Simulation summary

crystal & symmetry & theory & result \\
\hline
TiTa2Mo & Immm & EAM (force field) & unit-cell volume 137.3 Å³; number of atoms in the cell 8 \\
Zn3S2Se & #160 & GGA-PBEsol & cell volume V (hexagonal axes, Z = 3) 364.9 Å³ \\
Si2C & C2221 & GGA-PBE & unit cell volume (24 atoms) 298.4 Å³; volume per atom 12.43 Å³ \\
tetragonal Ni3P & - & r²SCANh & cell volume V (Z = 8) 335.7 Å³ \\
Sc4Sr3O9 & #146 & HSE & unit cell volume (hexagonal axes, Z = 3) 655.7 Å³; volume per atom 13.66 Å³ \\
Al2Se3 & #167 & PET-OMat-S (machine-learned potential) & unit-cell volume (hexagonal axes) 632.1 Å³; number of formula units Z 6 \\
Ca2ReC2 & Pnma & GGA-PBEsol & unit cell volume 347.8 Å³; number of formula units Z 4; volume per atom 17.39 Å³ \\
Mg2CdZnTe4 & Pm & GGA-PBEsol & cell volume 257.4 Å³; number of formula units Z 1 \\
IrPt2Al4 & C2/m & r²SCAN+SOC & conventional cell volume (14 atoms) 211.5 Å³ \\
TlCsFBr & #99 & GGA-PBE & volume of the conventional unit cell 151.6 Å³; number of formula units Z 1 \\
ZnTi3 & #221 & GGA-PBEsol & unit cell volume 61.95 Å³; number of atoms in the cell 4; volume per atom 15.49 Å³ \\
Ru3NbB & #221 & r²SCAN & unit cell volume 66.34 Å³; number of atoms in the cell 5 \\